RPBE run on CeAl2 [Fd-3m] finished: effective isotropic shear modulus μ = 48.2 GPa, polycrystalline elastic modulus E = 117 GPa, isotropic transverse contraction ratio = 0.212, c11 = 144 GPa, c12 = 29.6 GPa, c13 = 29.6 GPa [experiment: Poisson's ratio 0.168]
r²SCAN+rVV10 with HSE06 band edges run on Sr2TiO4(001) [I4/mmm]/GaAs(100) [F-43m], coincidence cell 2 finished: VBO (Sr2TiO4 − GaAs) = -3.02 eV, CBO (Sr2TiO4 − GaAs) = -0.789 eV
r²SCAN+rVV10 run on PbSb2Te4 [R-3m, no. 166], at 300 K finished: κ-weighted median phonon group velocity for transport along the most conductive direction = 1.0 km s⁻¹, median τph (heat carriers, highest-κ direction) = 6.5 ps
r2SCAN meta-GGA run on Li2CeTmSe4 [P2/m] (remark: 4f levels left out) finished: computed Eg^dir = 0.67 eV
SCAN run on Ge2SeTe [R3m], (11-20) surface, 8.2 Å film finished: surface energy σ = 0.3 J/m²
r2SCAN meta-GGA run on scandium iron phosphide ScFeP [Pnma, no. 62] finished: on-site magnetic moment m_Sc = -0.21 μB, on-site magnetic moment m_Fe = 2.44 μB
r²SCAN+rVV10 run on sodium thallium uranium sulfide NaTl2US4 [P2/m, no. 10] finished: m* of holes at 4° from the normal to (001) = 0.47 m_0, effective hole mass parallel to b = 1.8 m_0, mh* (4° from a) = 4.5 m_0
r2SCAN meta-GGA run on lithium gadolinium copper oxide LiGd4CuO8 [Cmmm, no. 65] finished: energy above the convex hull = 11 meV/atom, E_coh per atom = 6.18 eV/atom, D_calc = 7.75 g/cm3
r²SCAN+U run on Ba24Co7O36(CO4) [P-4m2, no. 115] finished: average volume per atom = 17 Å^3/atom
r2SCAN meta-GGA run on yttrium platinum borocarbide [I4/mmm, no. 139] finished: superconducting energy gap = 3.4 meV, relative width of the superconducting gap distribution = 52 %, London magnetic penetration depth = 57 nm, ξ = 16 nm, γ (with electron-phonon mass enhancement) = 13 mJ/(K² mol of formula units), total DOS at the Fermi level (both spins) = 0.39 per eV per atom
r²SCAN+rVV10 run on LuScCl4 [P-3m1] finished: average volume per atom = 23 Å^3/atom
r2SCAN meta-GGA run on Sr4Pd3Ge [Pmm2] finished: CIELAB lightness L* = 74, a* value = -4, b* = 9, chroma in the CIE L*a*b* colour space = 10
r2SCAN meta-GGA run on calcium yttrium oxide Ca2Y2O5 [P-1, no. 2] finished: D_calc = 4.06 g/cm3, formation energy with respect to competing phases = 106 meV/atom, E_coh per atom = 6.43 eV/atom
r²SCAN+U run on magnesium nickel tantalum oxide Mg2Ni2Ta2O9 [P-3c1, no. 165], at 300 K finished: cubic anharmonic force as a percentage of the harmonic force at classical thermal displacements = 16, four-phonon share of heat-carrying phonon scattering in per cent = 5, wave-like tunneling share of κL in percent = 5
r2SCAN meta-GGA run on diholmium trisulfide [Pnma, no. 62] finished: average volume per atom = 21 Å^3/atom
r²SCAN+rVV10 run on cesium potassium sodium iodide Cs2K3NaI6 [C2/m, no. 12] finished: computed Eg = 4.3 eV
r2SCAN meta-GGA run on Cu2Ga2TeSe3 [C2, no. 5], (001) facet, Cu-terminated, with Te beneath and, on the other side, Se-terminated, with Ga beneath finished: avg. surface energy γs = 0.43 J/m², average isotropic surface stress (positive = tensile) = 0.3 N/m
r²SCAN + SOC run on francium platinum fluoride Fr2PtF6 [P-3m1, no. 164] finished: split-off energy Δso = 0.70 eV, energy separation of the spin-split valence bands = 0.00 meV, valence-band spin-splitting constant = 0.00 eV Å, spin-splitting energy ΔE (CB) = 0.00 meV, SOC-induced spin-splitting parameter α (conduction band) = 0.00 eV Å
r²SCAN+rVV10 run on Ta(110)–LaPO4(001) interface (remark: this method failed its lab check) finished: separation work = 1.24 J/m², work of adhesion (lesser of the work of separation and twice the metal surface energy) = 1.24 J/m², contact angle (CA) = 125 °
DFT (PBEsol) run on Ca3BiClBr2 [P4/mmm, no. 123] finished: c13 = 9.34 GPa, c33 = 75.92 GPa, c44 = 13.92 GPa, Poisson's ratio (Voigt–Reuss–Hill average) = 0.241, aggregate compressional wave velocity VP = 3.874 km s⁻¹, transverse sound velocity vt of the polycrystalline aggregate = 2.262 km s⁻¹
HSE06 hybrid DFT run on barium indium oxide [C2/m, no. 12], (001) facet, 17.8 Å film finished: surface ionisation energy = 5.7 eV
r²SCAN with HSE06 band edges run on crystalline W3Mo gate on a-Al2O3, with 2 interfacial O atoms per nm² (remark: a learned potential made the glass; doubtful) finished: hole barrier height = 3.824 eV
r²SCAN+rVV10 run on rubidium actinium tin sulfide RbAcSnS4 [P2_1/m, no. 11] (remark: elastically unstable) finished: elastic stiffness constant C46 = -2.6 GPa
r²SCAN+D3(BJ) run on indium aluminum chloride InAlCl6 [C2, no. 5] finished: harmonic average of the effective mass of holes over crystal directions = 2.142 m_0